Calculations on Ge7SbSi16 (C2/m, No. 12) (close pair) with GFN1-xTB (tight binding) yield a pair association energy (negative favors association) of -0.153 eV. With r²SCAN+rVV10, we obtain for KLiPuCl5 (C2/c) an energy above the hull (EAH) of 69 meV/atom, an atomization energy per atom of 3.92 eV/atom, a crystallographic density D_x of 3.34 g/cm3 and a spin-orbit-corrected formation energy per atom of -2.307 eV/atom. With r2SCAN, we obtain for Zr2Ga3 (Fdd2, No. 43) (remark: metallic, and in good metals electrons carry most of the heat) an electronic thermal conductivity κ_e at 300 K estimated using the Wiedemann-Franz law of 18 W/(m K), a B/G of 1.63, a speed of longitudinal sound waves of 5.53 km s⁻¹, a v_t of 3.21 km s⁻¹, a Debye sound velocity v_D of 3.56 km s⁻¹, a θ_Debye of 405 K and a κ_ph,min of 0.97 W/(m K). Calculations on an interstitial potassium atom (K_i) in a-O62.5Al25Hf12.5 with HSE06 (remark: this method failed its lab check; a learned potential made the glass; the carrier often lies away from the defect) yield a site-to-site standard deviation of the ε(+1/0) transition level relative to the valence band maximum of 0.40 eV. With r²SCAN+U, we obtain for a neutral oxygen vacancy defect (VO) in Mg7NiO8 (P4/mmm, No. 123) (site 2e at 0 0.5 0.5, O-rich) a change in total magnetic moment of 0.0 μ_B. With r2SCAN, we obtain for Mn4Fe2P3 (Amm2, No. 38) a N(E_F) of 0.43 per eV per atom. With HSE06, we obtain for CaCu2S2 (P-3m1, No. 164) a theoretical VBM–CBM gap of 2.5 eV. With r2SCAN, we obtain for TiPd2Pt (P4/mmm, No. 123) a real dielectric function ε_1(633 nm) of 6.8 and an ε_2 at 633 nm of 49. With HSE06 + spin-orbit coupling, we obtain for electrons in SrGa2Sb2O7 (R32) a thermopower S with 1e+18 carriers/cm³ at 900 K of -702 μV K⁻¹, a thermopower S with 1e+19 carriers/cm³ at 900 K of -504 μV K⁻¹, a thermopower S with 1e+20 carriers/cm³ at 900 K of -305 μV K⁻¹ and a thermopower S with 1e+21 carriers/cm³ at 900 K of -110 μV K⁻¹. Calculations on HfNbN (P4/nmm, No. 129) with r2SCAN yield a crystallographic density D_x of 11.24 g/cm3, a mean distance to the closest neighbouring atom of 2.197 angstrom, an a-axis length of 3.286 angstrom, a c-axis lattice parameter of 7.810 angstrom and an avg. NN distance at the Hf site (5 neighbors) of 2.300 angstrom. With HSE06, we obtain for NiFe2(PO4)2 (P2_1, No. 4) a theoretical smallest valence-to-conduction band separation at the same k-point of 3.37 eV. With r2SCAN, we obtain for Zr4NbN4 (I4/m, No. 87) an unscreened Drude plasma energy of 3.61 eV, a smallest principal value of unscreened ħω_p of 2.73 eV, a lowest plasmon energy ħω_pl of 15.39 eV, a plasmonic quality factor −ε_1/ε_2 at 633 nm of 0.20, a solar absorptance at zero transmittance of 38 % and a visible light transmittance of a 10 nm film of 23 %.